Simulation summary

Calculations on BaCo$_{2}$Ga$_{2}$ (No. 70) with r2SCAN yield an E above hull of 248 meV atom⁻¹, a cohesive energy (E$_{coh}$) of 3.53 eV per atom, a N(E$_{F}$) of 0.20 per eV per atom, a bare Sommerfeld coefficient of 2.30 mJ/(mol K²) and a mass density of 6.51 g/cm3.
With r2SCAN, we obtain for CaY5Pd6 (Immm) an E above hull of 20 meV atom⁻¹, a cohesive energy (E$_{coh}$) of 4.80 eV per atom, a N(E$_{F}$) of 0.51 per eV per atom, a bare Sommerfeld coefficient of 14.5 mJ/(mol K²) and a mass density of 7.24 g/cm3.
With r2SCAN, we obtain for Y$_{5}$RuAg$_{2}$ (No. 55) an E above hull of 31 meV atom⁻¹, a cohesive energy (E$_{coh}$) of 4.36 eV per atom, a N(E$_{F}$) of 0.81 per eV per atom, a bare Sommerfeld coefficient of 15.28 mJ/(mol K²) and a mass density of 6.18 g/cm3.
With a learned potential, harmonic, on a structure that the potential relaxed and DFT didn't, we obtain for Al$_{2}$TiO$_{5}$ (No. 15) a first phononic band gap edge ratio from a machine-learned interatomic potential (upper/lower, 1 when there is no gap) of 1, a zero-point energy from a machine-learned potential of 85.5 meV atom⁻¹ and a S$_{vib}$ (298 K, MLIP) of 100.8 J/(mol K). Experimentally, Al2TiO5 (Cmcm) has a standard entropy of 109.62 J/(mol K) (298 K).